{"formula": "RuMnAs2P2", "sg": "No. 3", "case": "2/2 superlattice", "xc": "r2SCAN", "average nearest-neighbor distance around As (CN = 4) [Å]": 2.433, "average nearest-neighbor distance around P (CN = 4) [Å]": 2.357}